1. SmAg2Ge2 (space group I4/mmm): r2SCAN (remark: 4f moments left out) magnetic moment per formula unit 0.00 μB
2. CoSbS (cobalt antimony sulfide) (space group Pbca, No. 61): r2SCAN total magnetic moment 0.00 μB/formula unit